Calculated properties

Crystal & Symmetry & System & Functional & Remark & Result \\
\hline
ordered Cs₀.₅Li₀.₅TaO₃ & No. 25 & - & Hartree-Fock & - & theoretical band gap E_g 11.84 eV \\
MoNBr₂ & No. 40 & - & r2SCAN+U+rVV10 & not an altermagnet, but too close in energy to one to be ranked & transport spin polarization for the optimal current direction 0.00 %; max. AM spin splitting 0.00 eV; average altermagnetic (AM) splitting of opposite-spin bands 0.000 eV \\
C₆H₈N₁₀ & No. 14 & - & r2SCAN+D4 & - & magnetic moment 0.00 Bohr magnetons per atom \\
AlNbVO6 & P42nm & - & r2SCAN+U & has imaginary modes; without LO-TO splitting & top zone-centre optical mode 849 cm^-1 \\
Ti₃MoC₄ & No. 139 & - & r²SCAN & metallic, and in good metals electrons carry most of the heat & PBEsol Wiedemann-Franz electronic thermal conductivity κ_el at 300 K 25 W/(m·K); bulk modulus divided by modulus of rigidity 1.34; longitudinal speed of sound 9.90 km s⁻¹; v_t 6.05 km s⁻¹; mean sound velocity v_m 6.68 km s⁻¹; Debye temp. 919 K; minimum lattice thermal conductivity 2.6 W/(m·K) \\
Cu₃Sc₂(SeO₃)₆ & No. 14 & - & HSE & - & theoretical smallest direct gap 3.40 eV \\
Ru₂HfSi & No. 225 & - & r²SCAN & - & elastic shear modulus 122 GPa; modulus of elasticity in tension 314 GPa; Poisson's ratio 0.29; ρ 11.7 g/cm³; modulus of hydrostatic compression 247 GPa; elastic anisotropy index Aᵁ 0.15 \\
TiMn₂Ga₄ & No. 139 & - & r²SCAN & metallic, and in good metals electrons carry most of the heat & bulk modulus divided by modulus of rigidity 1.42; longitudinal speed of sound 5.03 km s⁻¹; v_t 3.03 km s⁻¹; mean sound velocity v_m 3.35 km s⁻¹; Debye temp. 407 K; minimum lattice thermal conductivity 1.0 W/(m·K) \\
ordered GeSe₀.₇₅S₀.₂₅ & No. 31 & conduction electrons & r2SCAN + spin-orbit coupling & The undoped crystal's own electrons and holes change the coefficient by 10 μV/K or more up to 10¹⁸ per cm³ at 900 K, and the second set's often at heavier doping and lower temperature too. Those values hang on the gap, and on giving electrons and holes the same relaxation time. r2SCAN usually makes a gap too narrow. HSE06 gives these bands a gap of 1.11 eV & thermopower at 900 K for a doping level of 1e+18 cm⁻³ -400 μV K⁻¹; thermopower at 900 K for a doping level of 1e+19 cm⁻³ -504 μV K⁻¹; thermopower at 900 K for a doping level of 1e+20 cm⁻³ -318 μV K⁻¹; thermopower at 900 K for a doping level of 1e+21 cm⁻³ -150 μV K⁻¹ \\
YZnGa3 & C2 & - & r²SCAN & - & small-sphere absorption in water over the 400–700 nm range 11 μm²/μm³; small-sphere absorption in water over the 700–1350 nm range 3.7 μm²/μm³ \\
WSeS & No. 164 & T = 600 K & r2SCAN+rVV10 & - & cubic anharmonic force as a percentage of the harmonic force at classical thermal displacements 16; % of heat-carrying phonon scattering from 4ph processes 5; percentage contribution of tunneling to thermal conductivity 0.00 \\
Fe3Al13 & R3c & (02-21) surface, ending in FeAl2 over Al and Fe and, on the other side, ending in Al over Fe & r²SCAN & - & surface energy averaged over both terminations 1.52 J/m^2; average isotropic surface stress (positive = tensile) 2.2 N/m \\